Calculated properties

Within r2SCAN meta-GGA, intermetallic Pd5Au2Zn (I4/mmm, No. 139) is found to have a zz component of the Zn electric-field-gradient tensor in its principal axis system of -0.46 ×10²¹ V/m², a η_Q(Zn) of 0.00, a magnitude of e²qQ/h at the Zn site of 1.34 MHz and a highest Zn NQR frequency of 0.403 MHz.
Within r2SCAN meta-GGA, MoCo3Si4 (molybdenum cobalt silicide) (R3, No. 146) (+3% equibiaxial strain in (10-10)) is found to have a cell length c of 8.259 angstrom, a calculated density of 6.556 g/cc, an average nearest-neighbor distance ⟨d_NN⟩ of 2.313 angstrom, a minimum distance from Mo to its nearest neighbors of 2.395 angstrom, a maximum first-shell Mo–neighbour separation r_max of 2.895 angstrom and a strain perpendicular to the (10-10) plane of -2.319 %.
Within r2SCAN+SOC, CsLiMnSe2 (cesium lithium manganese selenide) (I-4m2, No. 119) is found to have a MCA constant of 0.16 MJ/m³ and a magneto-crystalline anisotropy energy E_MCA of 0.13 meV per magnetic atom.
SnGaInOx glass (Sn:Ga:In = 58:35:7) was studied in r2SCAN+rVV10 (remark: a learned potential made the glass), where its harmonic vibrational heat capacity per unit mass at 500 K equals 0.476 J/g·K and its harmonic vibrational heat capacity per unit mass at 600 K equals 0.492 J/g·K.
a film of I4/m Ti5Se4(110) on Cmcm Al2TiO5(011) was studied in r2SCAN+rVV10, where its shortest interfacial contact distance equals 2.03 angstrom and its interfacial dipole shift equals 0.144 eV.
intermetallic ErCu2In (Fm-3m, No. 225) was studied in r2SCAN meta-GGA, where its In 5p PDOS per atom integrated over occupied states equals 2.7 and its E_F-referenced center of mass of the occupied In 5p partial DOS equals -2.69 eV.
A neutral In vacancy (site 2 of 3) in intermetallic Rh5In7 (I4mm, No. 107) (supercell of 36 atoms) was studied in HSE12, where its electronic density of states near the Fermi level (within about 0.4 eV) equals 0.387 states/eV per atom.
Sr3Cu4Zn4 (Immm) was studied in r2SCAN meta-GGA, where its shear modulus of elasticity equals 15.7 GPa, its Young's modulus E equals 42.7 GPa, its Poisson's coefficient ν equals 0.36, its calculated density equals 5.51 g/cc, its bulk modulus B equals 51.9 GPa and its universal anisotropy index (5G_V/G_R + K_V/K_R − 6) equals 0.53.
Within r2SCAN+rVV10, Na3NdEr2Te6 (sodium neodymium erbium telluride) (C2/m, No. 12) is found to have a m_e* of 0.45 m0.
Within spin-polarised G0W0 from r2SCAN (with r2SCAN+U's spin-orbit coupling added), Mg3NiO4 (magnesium nickel oxide) (R-3m, No. 166) (start: r²SCAN) is found to have a fundamental gap from one-shot GW on top of r2SCAN with SOC included of 5.39 eV, a CBM spin splitting (G0W0+SOC, r²SCAN starting point) of 0.08 eV and a spin-orbit-corrected offset of the lowest empty d level above E_C in single-shot GW starting from r2SCAN of 0.18 eV.
Within r2SCAN+SOC, AuBr (P42/ncm) is found to have an intrinsic σ/τ at 900 K of 0.00026 ×10¹⁸ per Ω m s.
intermetallic TaZnAl2 (P4/mmm, No. 123) was studied in r2SCAN+SOC, where its electronic density of states near the Fermi level (within about 0.4 eV) equals 0.376 states/eV per atom.
MoWB (molybdenum tungsten boride) (Cmcm, No. 63) was studied in r2SCAN+SOC, where its volume per atom equals 12 A^3/atom.
Within HSE06 hybrid DFT, KCaUBr6 (P-31c) is found to have a calculated smallest valence-to-conduction band separation at the same k-point of 3.26 eV.
Within r2SCAN+rVV10, C8H22Al2F2N2O8P2 (P-1) is found to have a shear modulus of elasticity of 8.9 GPa, a Young's modulus E of 23.2 GPa, a Poisson's coefficient ν of 0.31, a calculated density of 1.69 g/cc, a bulk modulus B of 18.9 GPa and a universal anisotropy index (5G_V/G_R + K_V/K_R − 6) of 4.1.
HfPd2O6 (P-31m) was studied in mBEEF, where its formation energy equals -1.6 eV per atom.
A (101)-oriented surface of LaAgF4 (lanthanum silver fluoride) (P4/mmm, No. 123) was studied in r2SCAN meta-GGA, where its E_vac − E_VBM equals 6.2 eV.
Within r2SCAN+rVV10, In3HfF7 (indium hafnium fluoride) (Cm, No. 8) is found to have a formation energy of -2.8 eV per atom.
Ca2Sb2S5 (P21/c, No. 14) was studied in r2SCAN+rVV10 and r2SCAN, where its mean energy of the longitudinal polar phonons equals 31 meV.
Within r2SCAN meta-GGA, Cd substituting for Al (site 2 of 2) in In5Al2As7 (P1) (1 in 4) is found to have an a-axis lattice constant of 4.245 angstrom, a unit-cell parameter b of 7.345 angstrom, a cell length c of 12.78 angstrom, a mean dopant–neighbour distance over the 4 closest atoms of 2.625 angstrom and a change in average atomic volume of 1.459 %.
Within r2SCAN+rVV10, KPb2Br5 (potassium lead bromide) (P21/c, No. 14) is found to have a hole effective mass at 11° from the c axis of 1.2 m0, a hole effective mass along b of 2.7 m0 and a valence-band hole effective mass at an angle of 11° to the reciprocal axis a* of 2.8 m0.
Within HSE06 hybrid DFT, a Si vacancy in HP-clinoenstatite magnesium metasilicate is found to have a transition level (-3/-4) above E_v of 4.09 eV and a transition level (-3/-4) below E_c of 2.55 eV.
Fe5Sn (P4/mmm) was studied in r2SCAN meta-GGA, where its volume per atom equals 13 A^3/atom.
W2TaVC4 (tungsten tantalum vanadium carbide) (R-3m, No. 166) was studied in DFT (PBEsol), where its calculated electronic band gap equals 0.0 eV.
A (001)-oriented surface of BaMg2O3 (barium magnesium oxide) (Immm, No. 71) (top layer BaO, then Mg, from the bulk band edges) was studied in r2SCAN meta-GGA, where its conduction band minimum below the vacuum level equals -0.4 eV.
berlinite (AlPO4) (P3121) was studied in r2SCAN+rVV10, where its calculated density equals 2.70 g/cc, its formation energy with respect to competing phases equals -67 meV atom⁻¹ and its cohesive energy E_c equals 5.99 eV per atom. Experimentally, AlPO4 (P3121) has a density of 2.64 g/cm³ (berlinite).
Within r2SCAN meta-GGA, ZrFe4Ni (F-43m) is found to have a zz component of the Zr electric-field-gradient tensor in its principal axis system of 0.00 ×10²¹ V/m², a zz component of the Fe electric-field-gradient tensor in its principal axis system of -6.26 ×10²¹ V/m², a η_Q(Fe) of 0.00 and a zz component of the Ni electric-field-gradient tensor in its principal axis system of 0.00 ×10²¹ V/m².
CaPtH3 (calcium platinum hydride) (C2/c, No. 15) was studied in r2SCAN shifted to the HSE06 gap, where its refractive index in the long-wavelength limit equals 2.87, its high-frequency dielectric constant equals 8.22, its n(589 nm) equals 3.48, its birefringence in the long-wavelength limit equals 0.171, its refractive-index anisotropy at 589 nm equals 0.610 and its threshold energy for direct absorption of 1 per micrometer equals 2.20 eV.
samarium metaborate (C2/c, No. 15) was studied in r2SCAN meta-GGA, where its elastic tensor component C44 equals 99.7 GPa, its elastic tensor component C55 equals 99.3 GPa, its elastic tensor component C66 equals 49.4 GPa, its elastic tensor component C15 equals 41.7 GPa, its elastic tensor component C25 equals 30.9 GPa and its elastic tensor component C35 equals 42.0 GPa.
Within HSE06+SOC, Ba5Bi2OSe (P4/mmm, No. 123) is found to have an undoped Seebeck coefficient at 300 K in the density-of-states scattering model of 224 μV/K, an undoped Seebeck coefficient at 600 K in the density-of-states scattering model of 141 μV/K and an undoped Seebeck coefficient at 900 K in the density-of-states scattering model of 130 μV/K.
Within r2SCAN and r2SCAN+rVV10, Sn(SCN)F (Pnma, No. 62) is found to have a high-frequency dielectric constant of 4.02, a refractive index of 2.00, a refractive index anisotropy (Δn) of 0.204, an optical reflectivity at photon energies below E_g of 0.112, a clamped-ion polarisability of 11.6 Å³ per formula unit and a largest ω_LO among the polar modes of 2176 cm-1.
Within r2SCAN meta-GGA, La2Pd4P3 (lanthanum palladium phosphide) (I-4m2, No. 119) (remark: metallic, and in good metals electrons carry most of the heat) is found to have a ratio of bulk modulus to shear modulus of 2.55, a compressional wave velocity of 4.99 km s⁻¹, a transverse acoustic velocity of 2.54 km s⁻¹, an average elastic wave velocity v_m of 2.84 km s⁻¹, a θ_Debye of 317 K and a theoretical minimum κ_L of 0.79 W/(m K).